Computed values

| compound | symmetry | functional | result |
|---|---|---|---|
| AuBO3 | P2_1/c, No. 14 | r2SCAN+rVV10 | hole mass (at 3° from c) 2.8 m_e; hole mass (along b) 3.0 m_e; hole mass (at 3° from the normal to the bc plane) 7.3 m_e |
| HgLa2O4 | C2/m, No. 12 | r²SCAN | hole mass (along b) 4.3 m_e; hole mass (at 2° from a) 4.5 m_e; hole mass (at 2° from the normal to the ab plane) 15 m_e |
| Y3(BO3)S3 | P-1 | r²SCAN | hole mass (at 11° from [101]) 0.61 m_e; hole mass (at 30° from a) 1.2 m_e; hole mass (at 2° from b) 3.9 m_e |
| C28H18Cl6 | P-1, No. 2 | r2SCAN+rVV10 | hole mass (at 3° from [01−1]) 1.7 m_e; hole mass (at 15° from a) 29 m_e |
| C11H10BrNO2 | P21 | r2SCAN+rVV10 | hole mass (along a) 3.3 m_e; hole mass (along b) 8.5 m_e; hole mass (along c) 45 m_e |
| Ba2YHO3 | P4/nmm | r²SCAN | hole mass (in the ab plane) 3.2 m_e; hole mass (along c) 2.5 m_e |
| TaNbRh2Sn2 | Pm | r²SCAN | hole mass (at 2° from a) 0.83 m_e; hole mass (along b) 0.84 m_e; hole mass (at 2° from the normal to the ab plane) 0.99 m_e |
| Sr3CaCl4F4 | P4mm | r²SCAN | hole mass (in the ab plane) 3.3 m_e |
| Cl6Cs2Cu2Pb | C2/m, No. 12 | r2SCAN+rVV10 | hole mass (along [10−1]) 3.5 m_e; hole mass (along b) 4.7 m_e; hole mass (at 22° from the normal to the ab plane) 10 m_e |
| SrFeIO6 | P312 | r²SCAN | hole mass (in the ab plane) 11 m_e |
| CoMn3O16P4 | Pm, No. 6 | r2SCAN+U | hole mass (along b) 0.69 m_e; hole mass (at 9° from a) 5.5 m_e; hole mass (at 9° from the normal to the ab plane) 8.8 m_e |
| BiCuOS | C2221 | r²SCAN | hole mass (along c) 0.96 m_e; hole mass (along a) 1.4 m_e; hole mass (along b) 20 m_e |
| Br7Li2Mn2 | C2/m, No. 12 | r2SCAN+U+rVV10 | hole mass (at 16° from a) 0.65 m_e; hole mass (at 16° from the normal to the ab plane) 1.8 m_e; hole mass (along b) 5.9 m_e |
| Sr3Co2TaO9 | C2 | r2SCAN+U | hole mass (at 12° from [10−1]) 0.47 m_e; hole mass (along b) 1.5 m_e; hole mass (at 7° from [101]) 4.7 m_e |
| LiCu2SbS4 | I-42m | r²SCAN | hole mass (in the ab plane) 0.80 m_e; hole mass (along c) 0.95 m_e |
| F6NiPbTl2 | Pmmn, No. 59 | r2SCAN+U | hole mass (along b) 0.88 m_e; hole mass (along a) 3.4 m_e; hole mass (along c) 5.8 m_e |